Calculated properties

Within r²SCAN, tetragonal indium(I) tetrafluoroborate (I-42m) is found to have a density of 3.20 g/cm³, an energy above competing phases of 20 meV/atom and a cohesive energy of 4.72 eV/atom.